First-principles data

We ran r²SCAN on AgCuPd2Sc4 in #166 (remark: metallic, and in good metals electrons carry most of the heat) and found that its bulk over shear modulus is 3.12, its longitudinal sound speed is 4.85 km/s, its transverse sound speed is 2.30 km/s, its mean sound speed is 2.59 km/s, its Debye temperature is 293 K and its minimum lattice thermal conductivity is 0.76 W/(m K).